First-principles data

When RhPdCuAl in F-43m, cubic is calculated with HSE06 hybrid DFT, the wavenumber of the lowest-lying optical phonon at the Brillouin zone centre (negative if imaginary) is 180.2 1/cm.

We ran r2SCAN+rVV10 with HSE06 band edges on orthorhombic Rb2S5(001) contacted by orthorhombic SrSn(001) (remark: this method failed a lab check: a barrier's change between two metals on one substrate) and found that its n-SBH is 0.96 eV and its p-SBH is 1.80 eV.

When beta-brass (ZnCu) is calculated with DFT-LDA, the electronic DOS in a window of about ±0.4 eV centered on the Fermi energy is 0.233 states/eV per atom.

We ran r2SCAN meta-GGA on BiSb3Te6 in C2/m, monoclinic (C2/m ordering, 37% unlike pairs) and found that its electronic DOS in a window of about ±0.4 eV centered on the Fermi energy is 0.565 states/eV per atom.

When Ni12IrPt3 in P4/mmm, tetragonal is calculated with r2SCAN meta-GGA, the average Bader charge of Ni is 0.22 e, the average Bader charge of Ir is -0.55 e and the average Bader charge of Pt is -0.70 e.

We ran r2SCAN meta-GGA on Mg5Pd6Pt in Immm, orthorhombic and found that its 4d-projected electron count per Pd site in the occupied bands is 9.6, its mean energy of the filled palladium 4d states measured from the Fermi level is -2.97 eV, its 5d-projected electron count per Pt site in the occupied bands is 9.3 and its mean energy of the filled platinum 5d states measured from the Fermi level is -2.62 eV.

We ran r2SCAN+U on Na3CoIn3O8 in R-3m, rhombohedral and found that its effective density of states in the valence band at 300 K is 3.1e+20 per cm³, its ΔE to next VB (same spin) is 0.00 eV and its splitting between the highest spin-up and highest spin-down valence states is 0.11 eV.

We ran r2SCAN meta-GGA on LaRuCu in Imma, orthorhombic and found that its average Bader charge of La is 1.20 e, its average Bader charge of Ru is -0.81 e and its average Bader charge of Cu is -0.39 e.

When TlCuHfS3 in Cmcm is calculated with r2SCAN meta-GGA, the r.m.s. amplitude of vibration of hafnium parallel to the a axis at 298 K is 0.077 angstrom, the root-mean-square displacement of hafnium atoms along b at 298 K is 0.101 angstrom, the 298 K rms displacement ⟨u_c²⟩^(1/2) of hafnium atoms is 0.088 angstrom, the r.m.s. amplitude of vibration of sulfur parallel to the a axis at 298 K is 0.088 angstrom, the root-mean-square displacement of sulfur atoms along b at 298 K is 0.098 angstrom and the 298 K rms displacement ⟨u_c²⟩^(1/2) of sulfur atoms is 0.089 angstrom.

When Ca2NiAtO6 in P21/c, monoclinic is calculated with r2SCAN+U, the net magnetization is 0.1 μB/atom.

When Rb2TaI2Br4 in Fmmm is calculated with r2SCAN+rVV10, the theoretical lowest direct bandgap is 0.37 eV and the theoretical fundamental gap including spin–orbit effects is 0.37 eV.

When CaIrGa2Al2 in Pmma, orthorhombic is calculated with r2SCAN meta-GGA, the 3p-projected electron count per Al site in the occupied bands is 2.1 and the mean energy of the filled aluminum 3p states measured from the Fermi level is -4.03 eV.

When BaAgO2 in P4/mmm, tetragonal is calculated with r2SCAN meta-GGA, the formation enthalpy is -1.6 eV per atom.

We ran r2SCAN meta-GGA on BaIrAsF in P4/nmm, tetragonal and found that its NN Ir–As separation is 2.47 angstrom and its NN Ba–F separation is 2.62 angstrom.

When HfSn2S6 in R-3, rhombohedral is calculated with vdW-DF, the formation enthalpy is -0.9 eV per atom.

When Ti4Mn3Pt in Pmmm, orthorhombic is calculated with r2SCAN meta-GGA, the theoretical band gap E_g is 0.0 eV.

When Cu3TaTe3S in R3m, rhombohedral is calculated with r2SCAN+rVV10, the average vibrational frequency of the copper atoms is 135 1/cm, the average vibrational frequency of the tantalum atoms is 151 1/cm, the average vibrational frequency of the tellurium atoms is 124 1/cm and the average vibrational frequency of the sulfur atoms is 275 1/cm.

When KPrSnTeSe2(01-12) in P3m1, trigonal is calculated with r2SCAN+rVV10, the surface formation energy is 0.4 J m⁻².

When Ir vacancy in ullmannite-type IrSbSe in P213 is calculated with r2SCAN with HSE06 band edges (remark: further charges may be stable), the transition level ε(+1/0) measured from the VBM is 0.64 eV, the transition level ε(+1/0) measured down from the CBM is 1.26 eV, the transition level ε(0/-1) measured from the VBM is 0.95 eV, the transition level ε(0/-1) measured down from the CBM is 0.96 eV, the transition level ε(-1/-2) measured from the VBM is 1.08 eV and the transition level ε(-1/-2) measured down from the CBM is 0.83 eV.

When MgSn(BO3)2 in R-3 is calculated with r2SCAN+rVV10, the shear modulus is 93 GPa and the modulus of elasticity is 234 GPa.

We ran GGA-PBEsol on Cd3ZnTe3S in Pmm2 (+1% uniaxial strain along [001]) and found that its wavenumber of the lowest-lying optical phonon at the Brillouin zone centre (negative if imaginary) is 29.61 1/cm.

We ran r2SCAN meta-GGA on Sr2CuGa3Al4 in P-4m2, tetragonal and found that its electric field gradient V_zz at Sr is -1.97 ×10²¹ V/m², its (V_xx − V_yy)/V_zz at the Sr site is 0.63, its abs(C_Q) for Sr is 14.5 MHz, its highest NQR transition frequency for Sr is 2.33 MHz, its electric field gradient V_zz at Cu is -2.95 ×10²¹ V/m² and its (V_xx − V_yy)/V_zz at the Cu site is 0.00.

When GaZr2(PO4)3 in R-3c is calculated with HSE06 hybrid DFT, the theoretical lowest direct bandgap is 5.74 eV and the theoretical fundamental gap including spin–orbit effects is 5.74 eV.

We ran r2SCAN shifted to the HSE06 gap on Pb8O3(B2O5)(BO3)2 in Aea2 and found that its n (E ∥ a, λ = 589 nm) is 2.15, its refractive index along the b axis at 589 nm is 2.19 and its n_c(589 nm) is 2.19.